Calculated properties

We ran r2SCAN on Ba3W2O9 [R-3c] and found that its barium 5p occupation number per atom is 5.9, its occupied Ba 5p band center relative to the valence band maximum is -10.60 eV, its tungsten 5d occupation number per atom is 3.1, its occupied W 5d band center relative to the valence band maximum is -4.04 eV, its oxygen 2p occupation number per atom is 5.0 and its occupied O 2p band center relative to the valence band maximum is -2.14 eV.
When KSrPd4 [F-43m] is calculated with r2SCAN, the potassium 3p occupation number per atom is 6.0, the band center ε_3p − E_F of occupied K states is -14.29 eV, the palladium 4d occupation number per atom is 9.5 and the band center ε_4d − E_F of occupied Pd states is -2.26 eV.
We ran r2SCAN on Ba2AgIrO6 [Fm-3m] and found that its oxygen 2p occupation number per atom is 5.0 and its band center ε_2p − E_F of occupied O states is -2.75 eV.
We ran r2SCAN on Sr3Rh3Si2 [Pnma] and found that its rhodium 4d occupation number per atom is 8.7, its band center ε_4d − E_F of occupied Rh states is -2.21 eV, its silicon 3p occupation number per atom is 3.1 and its band center ε_3p − E_F of occupied Si states is -3.00 eV.
When BiPd2F11 [I4/mcm] is calculated with r2SCAN, the fluorine 2p occupation number per atom is 5.5 and the occupied F 2p band center relative to the valence band maximum is -2.95 eV.
When BaRuSn3 [I4mm] is calculated with r2SCAN, the tin 5p occupation number per atom is 2.7 and the band center ε_5p − E_F of occupied Sn states is -2.43 eV.
We ran r2SCAN+U+rVV10 on NaTlFeCl5 [C2/c] and found that its thallium 6s occupation number per atom is 2.0, its occupied Tl 6s band center relative to the valence band maximum is -2.71 eV, its thallium 6p occupation number per atom is 0.7, its iron 3d occupation number per atom is 5.8, its occupied Fe 3d band center relative to the valence band maximum is -5.92 eV and its chlorine 3p occupation number per atom is 5.5.
We ran r2SCAN on La2Pd3Ga4Si [P-4m2] and found that its lanthanum 5d occupation number per atom is 2.0, its band center ε_5d − E_F of occupied La states is -2.43 eV, its lanthanum 4f occupation number per atom is 0.2, its band center ε_4f − E_F of occupied La states is -1.79 eV, its palladium 4d occupation number per atom is 9.2 and its band center ε_4d − E_F of occupied Pd states is -3.44 eV.
When Y2InNpO8 [Cmmm] is calculated with r2SCAN, the neptunium 6d occupation number per atom is 1.7, the occupied Np 6d band center relative to the valence band maximum is -3.41 eV, the neptunium 5f occupation number per atom is 3.5, the occupied Np 5f band center relative to the valence band maximum is -2.06 eV, the oxygen 2p occupation number per atom is 4.7 and the occupied O 2p band center relative to the valence band maximum is -1.81 eV.
We ran r2SCAN on Ca3Mg2In4 [C2/m] and found that its indium 5s occupation number per atom is 1.4, its band center ε_5s − E_F of occupied In states is -5.73 eV, its indium 5p occupation number per atom is 3.0 and its band center ε_5p − E_F of occupied In states is -2.11 eV.
We ran r2SCAN on PtSbSe [P213] and found that its selenium 4p occupation number per atom is 4.4 and its band center ε_4p − E_F of occupied Se states is -4.39 eV.
We ran r2SCAN on Ti3IrGa2 [P4/mmm] and found that its titanium 3d occupation number per atom is 2.9, its band center ε_3d − E_F of occupied Ti states is -2.11 eV, its iridium 5d occupation number per atom is 8.0, its band center ε_5d − E_F of occupied Ir states is -3.64 eV, its gallium 4s occupation number per atom is 1.2 and its band center ε_4s − E_F of occupied Ga states is -7.29 eV.
We ran r2SCAN+rVV10 on C5H6LiN3O3 [P21/c] and found that its hydrogen 1s occupation number per atom is 0.5 and its occupied H 1s band center relative to the valence band maximum is -6.82 eV.
When Cs3CaNp2O9 [P3m1] is calculated with r2SCAN+U, the cesium 5p occupation number per atom is 5.9, the occupied Cs 5p band center relative to the valence band maximum is -6.06 eV, the neptunium 6d occupation number per atom is 1.7, the occupied Np 6d band center relative to the valence band maximum is -3.02 eV, the neptunium 5f occupation number per atom is 3.5 and the occupied Np 5f band center relative to the valence band maximum is -1.68 eV.
We ran r2SCAN on Sc5Zr5As6 [Amm2] and found that its scandium 3d occupation number per atom is 1.9, its band center ε_3d − E_F of occupied Sc states is -1.93 eV, its zirconium 4d occupation number per atom is 3.3, its band center ε_4d − E_F of occupied Zr states is -2.23 eV, its arsenic 4s occupation number per atom is 1.5 and its band center ε_4s − E_F of occupied As states is -11.83 eV.
When C4H4Br2CuN8O6 [P21/c] is calculated with r2SCAN+rVV10, the nitrogen 2p occupation number per atom is 3.0, the occupied N 2p band center relative to the valence band maximum is -5.42 eV, the hydrogen 1s occupation number per atom is 0.7, the occupied H 1s band center relative to the valence band maximum is -7.75 eV, the bromine 4p occupation number per atom is 2.4 and the occupied Br 4p band center relative to the valence band maximum is -6.81 eV.
We ran r2SCAN on PuNiIr [Imma] and found that its plutonium 6d occupation number per atom is 2.6, its band center ε_6d − E_F of occupied Pu states is -3.25 eV, its plutonium 5f occupation number per atom is 5.3, its band center ε_5f − E_F of occupied Pu states is -1.12 eV, its nickel 3d occupation number per atom is 8.8 and its band center ε_3d − E_F of occupied Ni states is -1.93 eV.
We ran r2SCAN+rVV10 on Y4Sb2PS [P2/m] and found that its yttrium 4d occupation number per atom is 2.0, its antimony 5s occupation number per atom is 1.5, its band center ε_5s − E_F of occupied Sb states is -9.57 eV, its antimony 5p occupation number per atom is 3.9, its band center ε_5p − E_F of occupied Sb states is -2.65 eV and its phosphorus 3p occupation number per atom is 4.0.
We ran r2SCAN on V6MoGe [Cmmm] and found that its germanium 4p occupation number per atom is 3.2 and its band center ε_4p − E_F of occupied Ge states is -3.87 eV.
When CaLaAgSi3 [Fmmm] is calculated with r2SCAN, the lanthanum 5d occupation number per atom is 2.3, the band center ε_5d − E_F of occupied La states is -2.27 eV, the lanthanum 4f occupation number per atom is 0.1, the band center ε_4f − E_F of occupied La states is -2.19 eV, the silver 4d occupation number per atom is 9.7 and the band center ε_4d − E_F of occupied Ag states is -5.85 eV.
We ran r2SCAN on Ti6C5F [C2/m] and found that its titanium 3d occupation number per atom is 2.7, its band center ε_3d − E_F of occupied Ti states is -3.32 eV, its carbon 2p occupation number per atom is 3.4, its band center ε_2p − E_F of occupied C states is -3.46 eV, its fluorine 2p occupation number per atom is 5.6 and its band center ε_2p − E_F of occupied F states is -8.76 eV.
When Sc2Ni6P5 [I4/mmm] is calculated with r2SCAN, the scandium 3d occupation number per atom is 2.0, the band center ε_3d − E_F of occupied Sc states is -2.96 eV, the nickel 3d occupation number per atom is 8.9, the band center ε_3d − E_F of occupied Ni states is -2.65 eV, the phosphorus 3p occupation number per atom is 3.8 and the band center ε_3p − E_F of occupied P states is -5.70 eV.
When LiUNbO6 [P21/c] is calculated with r2SCAN, the oxygen 2p occupation number per atom is 4.6 and the occupied O 2p band center relative to the valence band maximum is -2.20 eV.
We ran r2SCAN+rVV10 on KGeBrF2 [P21/m] and found that its bromine 4p occupation number per atom is 5.5, its occupied Br 4p band center relative to the valence band maximum is -1.51 eV, its fluorine 2p occupation number per atom is 5.6 and its occupied F 2p band center relative to the valence band maximum is -4.07 eV.
When Sr2Ag3Sn [Cm] is calculated with r2SCAN, the silver 4d occupation number per atom is 9.9, the band center ε_4d − E_F of occupied Ag states is -4.82 eV, the tin 5s occupation number per atom is 1.7, the band center ε_5s − E_F of occupied Sn states is -7.23 eV, the tin 5p occupation number per atom is 3.9 and the band center ε_5p − E_F of occupied Sn states is -1.89 eV.
When PdN4H12I8 [P21/m] is calculated with r2SCAN+rVV10, the palladium 4d occupation number per atom is 8.7, the occupied Pd 4d band center relative to the valence band maximum is -2.03 eV, the nitrogen 2p occupation number per atom is 4.3, the occupied N 2p band center relative to the valence band maximum is -6.90 eV, the hydrogen 1s occupation number per atom is 0.5 and the occupied H 1s band center relative to the valence band maximum is -7.86 eV.
When CsBa2Ti2F11 [I-4m2] is calculated with r2SCAN+U, the fluorine 2p occupation number per atom is 5.7 and the occupied F 2p band center relative to the valence band maximum is -5.70 eV.
We ran r2SCAN+rVV10 on C15H10KNO5 [P21] and found that its nitrogen 2p occupation number per atom is 3.5, its occupied N 2p band center relative to the valence band maximum is -5.95 eV, its hydrogen 1s occupation number per atom is 0.7 and its occupied H 1s band center relative to the valence band maximum is -5.64 eV.
We ran r2SCAN on Y2CuIn [Fm-3m] and found that its indium 5p occupation number per atom is 2.7 and its band center ε_5p − E_F of occupied In states is -1.89 eV.
We ran r2SCAN+rVV10 on CsTl2LaI6 [R3] and found that its lanthanum 4f occupation number per atom is 0.2, its occupied La 4f band center relative to the valence band maximum is -1.09 eV, its iodine 5p occupation number per atom is 5.4 and its occupied I 5p band center relative to the valence band maximum is -1.47 eV.
When Sr3MnN3 [P63/m] is calculated with r2SCAN, the manganese 3d occupation number per atom is 5.4, the band center ε_3d − E_F of occupied Mn states is -3.06 eV, the nitrogen 2p occupation number per atom is 4.5 and the band center ε_2p − E_F of occupied N states is -3.28 eV.
We ran r2SCAN on Ba5ScTi4O15 [Cm] and found that its oxygen 2p occupation number per atom is 5.1 and its band center ε_2p − E_F of occupied O states is -1.81 eV.